Calculated properties

formula; symmetry; theory; result
Ga7TcSi8O28; P1; PBE0; "unit cell volume (44 atoms) 491.9 Å³; volume per atom 11.18 Å³"
cubic perovskite BaCrO₃; -; r2SCAN; "unit cell volume (Z = 1) 59.95 Å³; volume per atom 11.99 Å³"
Ba₃CaAg₄Se₂Te₂F₄; I4mm; SevenNet-l3i5 (machine-learned potential); "cell volume 757.3 Å³; number of formula units Z 2; volume per atom 23.66 Å³"
NaSnOF3; Pnma; HSE06; unit cell volume (48 atoms) 681.1 Å³
BaSrRh₄As₄; Cmmm; r2SCAN; "cell volume 414.8 Å³; number of formula units Z 2; volume per atom 20.74 Å³"
Sc₃GaSb₄Se₄Te₈; Pm; rev-vdW-DF2; "cell volume 580.9 Å³; number of atoms in the cell 20"
ordered In₀.₇₅Al₀.₂₅Sb; C2/m; r2SCAN; cell volume V (16 atoms) 432.1 Å³
zinc blende CdS; -; PET-MAD-S 1.6+D3(BJ) (machine-learned potential); "unit cell volume (Z = 4) 199.9 Å³; volume per atom 24.98 Å³"